At the PBEsol, quasi-harmonic to first order, at constant pressure, with the electrons' part, if any level, NdGaSb2 (#122) shows a PBEsol specific heat at constant pressure at 300 K of 99.2 J/(mol K). At the PET-OMAD-S (machine-learned potential) level, Ga2InP3 (P3m1) shows a standard entropy at 298.15 K of 175.98 J/(mol K).